Calculated properties

GaNbO4 (P2/c) | HSEsol | computed direct gap E<sub>g</sub>^dir: 4.94 eV | D<sub>calc</sub>: 6.08 g/cm^3
Mg<sub>3</sub>NF<sub>3</sub> (Pm-3m) | PET-OMAD-S (machine-learned potential) | wavenumber of the lowest-lying optical phonon at the Brillouin zone centre (negative if imaginary): 189.2 1/cm | lattice thermal conductivity (κ<sub>xx</sub> + κ<sub>yy</sub> + κ<sub>zz</sub>)/3 at 300 K: 18.86 W/(m·K) | isotopically pure lattice thermal conductivity κ<sub>pure</sub> at 300 K, averaged over x, y and z: 19.38 W/(m·K)
M'-ErTaO<sub>4</sub> | r²SCAN (remark: without LO-TO splitting) | highest-frequency Γ mode without LO–TO splitting: 816 1/cm
Ti<sub>5</sub>Al<sub>2</sub>C<sub>2</sub>N (R-3m) | isotropic Eliashberg theory in PBEsol | isotropic Migdal–Eliashberg critical temperature: 0.0 K
AlI<sub>3</sub> (P2<sub>1</sub>/c) | r2SCAN+rVV10 | formation energy with respect to competing phases: 7 meV per atom
MgFeO<sub>3</sub> (R3), element: Fe | PBEsol+U+V (U and V by linear response) | largest atomic magnetic moment from PBEsol+U+V: 3.84 μ_B
RaAlGeH (Pmn21) | r2SCANh | mean atomic volume: 22.8 A^3/atom
SnSSe (Cm), sheet, 1 layer | vdW-DF-C09 | energy of cleavage: 0.41 J m-2